Formula & Symmetry & System & Functional & Remark & Result \\
\hline
silicon phosphide & - & two-dimensional (2D) nanosheet, double layer, interlayer rotation 180°, P at the Si top site & HSE06+D3 & - & calculated lowest direct bandgap 2.751 eV; interlayer binding energy Eb of the two sheets 0.211 J/m2 \\
LaScPd2Sn2 & P-3m1, #164 & - & r²SCAN & - & K0 92 GPa \\
La2GaN3 & C2/c, #15 & - & HSE06 with spin-orbit coupling where it matters, at 300 K & - & electron density-of-states effective mass (HSE06) 1.10 m0 \\
YMgAl4 & F-43m, #216 & - & HSE06 & - & average DOS within approximately ±0.2 eV of the Fermi level 0.528 states/eV per atom \\
CuNi3Sn2Sb & Cm & - & PBEsol & - & heat of formation -0.2 eV/atom \\
Fm-3m GeTe(110) on R-3m NaYS2(10-14) & - & - & r²SCAN+rVV10 & - & work of separation 0.431 J/m2; shortest interatomic distance across the interface 2.52 angstrom; dipole potential step across the interface 0.560 eV \\
Dy5Ge3B & P63/mcm, #193 & - & r²SCAN & - & number of 2p electrons per boron atom in filled states 2.3; band center ε_2p − EF of occupied B states -1.28 eV \\
Sr2PdHfO6 & Fm-3m, #225 & - & r²SCAN & - & electron effective mass m* 0.47 m0 \\
Im-3m Ir3Ge7(110) on F-43m AlSb(110) & - & - & r²SCAN+rVV10 & this method failed a lab check: work of separation & work of separation 1.57 J/m2 \\
Eu2Ni2Al3 & C2/m, #12 & - & r²SCAN & - & mean Eu Bader volume 21.3 Å3; mean Ni Bader volume 24.6 Å3; mean Al Bader volume 14.6 Å3 \\
Na3GeTe3 & P21/c & (010) surface, ending in Na over Te and Na & r²SCAN+rVV10 & - & outward relaxation of surface Na atoms relative to the slab center -0.41 angstrom \\
SbCrF6 & R-3 & - & HSE06 & doubtful: it relaxed to a cell whose proportions differ from the given one's by over 8% & wavenumber of the lowest-lying optical phonon at the Brillouin zone centre (negative if imaginary) 58.18 cm⁻¹ \\